| compound | space group | system | functional | remark | result |
|---|---|---|---|---|---|
| Al4Co5Si | P4/mmm, tetragonal | - | r2SCAN | - | resistivity–mean free path product along the worst axis 20.9 ×10⁻¹⁶ Ω m²; spin polarisation of the current 30 % |
| R3c BiFeO3(11-20) on P-3m1 BaMg2Sb2(10-11) | - | - | r²SCAN+rVV10 | - | shortest distance across the interface 1.93 angstrom |
| Pt3ScLu2Li3Si3 | Imm2, orthorhombic | - | PBEsol | doubtful | conduction-band effective mass 0.56 m_0 |
| CoMgAs2O7 | C2, monoclinic | - | r²SCAN+U | - | E_form -1.78 eV/atom |
| 3BS (Pb4O8SH2) | - | - | r²SCAN+rVV10 | - | electron DOS effective mass 0.95 m_0; conduction band effective density of states Nc at 300 K 2.3e+19 cm⁻³; energy difference between the first and second conduction bands 0.37 eV; valence-band hole effective mass 2.0 m_0; density of states effective mass of holes 3.9 m_0; effective density of states in the valence band at 300 K 1.9e+20 cm⁻³ |
| CrTiGe | I4/mmm, tetragonal | - | PBEsol+DMFT at 600 K with a fixed double counting | - | spectral weight on magnetic ions normalised to the total at the poorer edge of the DMFT energy gap, assigned 0 if there is no gap or a broad band sets it 0.00 % |
| MgSnN2 | I-42d | at 300 K | r2SCAN | - | frequency ω at which the normalized cumulative κL reaches 50% 69 cm-1; frequency ω at which the normalized cumulative κL reaches 90% 147 cm-1 |
| Sn2CaO4 | Imma, orthorhombic | (011) facet | r2SCAN | may be polar | surface energy γ 0.99 J/m2 |
| ZnDyRbTe3 | Cmcm, orthorhombic | 300 K | r²SCAN+rVV10 | - | lattice thermal conductivity along the a axis 2.0 W/m·K; LTC along the b-axis 0.41 W/m·K; LTC along the c-axis 1.1 W/m·K |
| Ga3Zn3Ti | R-3m, rhombohedral | - | PBEsol | - | DOS near EF (about ±0.2 eV) 0.315 states/eV per atom |
| La2MgGa6 | P-3m1 | - | r2SCAN | - | G-modulus 45.1 GPa; elastic modulus (E) 111 GPa; Poisson's ratio σ 0.23; calculated density 6.28 g cm⁻³; bulk modulus under hydrostatic loading 67.3 GPa; universal anisotropy factor AU 0.20 |
| Co2FeAl (110)/cubic CdS (110) | - | - | r²SCAN+rVV10 with HSE06 band edges | this method failed a lab check: a barrier's change between two metals on one substrate | ΦBn -0.174 eV; ΦBp 2.28 eV |